First-principles data

At the HSE level, monoclinic BaGe$_{3}$Te$_{4}$ (space group Pm) ((100) in-plane biaxial strain of +0.75%) shows a computed band gap of 0.87 eV.

At the HSE level, Ag2ScAsSe4 (space group Imma) shows a computed band gap of 0.35 eV.

At the r²SCAN level, hexagonal LaZn$_{5}$ (space group P6/mmm) shows a computed band gap of 0.00 eV.

According to HSE, monoclinic Na$_{2}$TlBiSe$_{4}$ (space group P2/m) has a computed band gap of 0.40 eV.

At the HSE level, monoclinic Rb$_{3}$KAu$_{2}$Sb$_{2}$ (space group Pm) shows a computed band gap of 1.58 eV.

At the HSE level, Pt3Cd (space group Pm-3m) (+0.8% biaxial strain in the (001) plane) shows a computed band gap of 0.00 eV.

Experiment gives unstrained Mo (Im-3m) a band gap of 0 eV (a metal, no gap). According to HSE, Mo (space group Im-3m) (-1.6% biaxial strain in the (110) plane) has a computed band gap of 0.00 eV.

According to HSE, orthorhombic GaAl$_{2}$As$_{3}$ (space group C222$_{1}$) has a computed band gap of 2.08 eV.